Simulation summary

r²SCAN run on AgP2O6 in Cmcm finished: m*_h,b = 0.90 m₀, effective hole mass parallel to a = 2.5 m₀
r²SCAN run on triclinic K₂Pb₄Si₈O₂₁ in P-1 finished: Si–O nearest-neighbor distance = 1.58 Å, Pb–O nearest-neighbor distance = 2.25 Å, K–O nearest-neighbor distance = 2.71 Å
HSE06 run on orthorhombic dicobalt carbide (Co₂C) in Pnnm finished: largest magnitude of the magnetisation integrated over one Co-centred atomic sphere = 1.07 Bohr magnetons
vdW-DF3-opt2 run on hexagonal Hf₆PdIn₂ in P-62m, neutral In vacancy, 27 atoms/cell finished: average DOS within approximately ±0.4 eV of the Fermi level = 1.023 states/eV per atom
r2SCAN+U run on triclinic KPu₂Br₈ in P-1 finished: main component V_zz of the EFG tensor at K = -1.34 ×10²¹ V/m², K quadrupolar asymmetry parameter η_Q = 0.95, magnitude of e²qQ/h at the K site = 1.95 MHz, frequency of the uppermost K NQR line = 1.11 MHz
r²SCAN run on pyrochlore Nd₂Pt₂O₇, T = 600 K finished: 3rd-order/2nd-order force ratio in percent for thermal displacements with classical statistics = 18, 4ph percentage of the scattering rate of heat-carrying modes = 10, percentage of lattice thermal conductivity from wave-like tunnelling = 8
r²SCAN run on monoclinic Sc₄NCl₅ in C2/m finished: R at λ = 450 nm = 34 %, R at λ = 550 nm = 44 %, R at λ = 633 nm = 33 %, R at λ = 650 nm = 32 %
r²SCAN run on orthorhombic Sr₂GeN₂ in Cmce finished: R at λ = 450 nm = 25 %, R at λ = 550 nm = 20 %, R at λ = 633 nm = 19 %, R at λ = 650 nm = 19 %
r2SCAN+rVV10 run on CoSe2 in P-3m1 finished: average interband ε₂ between 800 and 2500 nm = 25
r2SCAN+SOC run on monoclinic Ba(C₂H₂O₄)(C₂O₄)·2H₂O in C2/c finished: r²SCAN bandgap including SOC = 3.76 eV
r²SCAN run on tetragonal SrMg₈Pd₄ in I4/mmm finished: width of the hyperbolic frequency range = 0.00 eV, average interband ε₂ between 800 and 2500 nm = 38
r²SCAN run on tetragonal NbRh₆Sn in P4/mmm finished: λ_dip (reflectance) = 650 nm, reflectance at the local minimum of the reflection spectrum = 61 %
r²SCAN run on tetragonal WPt₂ in I4/mmm finished: DOS(E_F) (with SOC) = 0.58 per eV per atom, SOC-corrected cohesive energy = 6.24 eV per atom
r2SCAN+rVV10 run on Nd2TeS2 in P-3m1, (0001) surface, ending in S over Nd finished: specific surface energy = 0.62 J/m2
r2SCAN+U run on monoclinic BaNiReO₆ in C2 finished: magnetic moment at the Ni site = 0.99 Bohr magnetons
PET-MAD-S 1.6 (machine-learned potential) run on Cs2SI2Cl2Br2 in Fmmm finished: compression modulus = 15 GPa
r²SCAN run on cubic Sc₃ZrN₃ in I-43m finished: average partial charge on scandium by Bader partitioning = 1.67 e, average partial charge on zirconium by Bader partitioning = 0.93 e, average partial charge on nitrogen by Bader partitioning = -1.96 e
r2SCAN+rVV10 and r2SCAN run on tetragonal KCdAs in P4/nmm finished: electron–LO-phonon coupling constant α_e = 0.443, polaron binding energy E_pol (electron) = 9.5 meV, m*_pol (electron) = 0.11 m₀, mean energy of the longitudinal polar phonons = 21 meV
r2SCAN+U run on rhombohedral Co₂Fe₃Cr(PO₄)₆ in R3 finished: n-type DOS effective mass = 8.1 m₀, effective density of states for electrons at room temperature = 5.8e+20 per cm³, ΔE to next CB (same spin) = 0.01 eV, absolute energy difference between the majority- and minority-spin conduction band edges = 2.15 eV, m_h* = 8.8 m₀, density of states effective mass of holes = 5.5 m₀
PET-OMat-S+D3(BJ) (machine-learned potential) run on trigonal KLi₅Bi₂ in P3m1 finished: compression modulus = 20 GPa
r2SCAN+rVV10 run on C13H10F2N2O3 in P-1 finished: carbon 2p occupation number per atom = 2.6, C 2p-band center vs. VBM (occupied states) = -4.76 eV, hydrogen 1s occupation number per atom = 0.6, H 1s-band center vs. VBM (occupied states) = -5.88 eV, oxygen 2p occupation number per atom = 4.7, O 2p-band center vs. VBM (occupied states) = -2.86 eV
r2SCAN+rVV10 run on Fm-3m CaSe(100) on F-43m InP(100) finished: ideal work of separation = 0.87 J/m2, shortest nearest-neighbour distance across the interface = 2.95 Å, interface dipole = -1.03 eV
r²SCAN run on Ba3Hf2Se7 in I4/mmm, (101) surface finished: specific surface energy = 0.43 J/m2
r²SCAN run on Y3AsSe2 in P-3m1 finished: average QTAIM atomic volume of Y = 16.0 Å^3, average QTAIM atomic volume of As = 32.9 Å^3, average QTAIM atomic volume of Se = 32.2 Å^3
PBEsol+U+D3(BJ) run on rhombohedral Sr₂BiSbO₆ in R-3 finished: lowest zone-center optical phonon frequency (negative if imaginary) = 70.91 1/cm
r²SCAN run on Ca2PaPuO8 in Cmmm finished: μ_0M = 0.065 T
r²SCAN run on S-MgCuAl₂ (010), Mg-terminated, with 2 Al beneath finished: Δz of surface Mg (positive away from the slab center) = -0.12 Å
r²SCAN run on Li2Rh2US6 in C2/m finished: abs(m_spin) on U (SOC) = 1.57 Bohr magnetons
HSE06 run on LaNiP in P63/mmc finished: calculated bandgap energy = 0.00 eV
r2SCAN+rVV10 run on Sc4SeS2 in R-3m finished: compression modulus = 89 GPa
r²SCAN run on rhombohedral IrBO₃ (10-17) in R-3c (remark: may be polar) finished: specific surface energy = 1.79 J/m2
r2SCAN+rVV10 run on hexagonal Y₆MoSb₂ in P-62m finished: main component V_zz of the EFG tensor at Mo = 7.38 ×10²¹ V/m², Mo quadrupolar asymmetry parameter η_Q = 0.00, magnitude of e²qQ/h at the Mo site = 3.93 MHz, frequency of the uppermost Mo NQR line = 1.18 MHz, main component V_zz of the EFG tensor at Sb = -0.50 ×10²¹ V/m², Sb quadrupolar asymmetry parameter η_Q = 0.00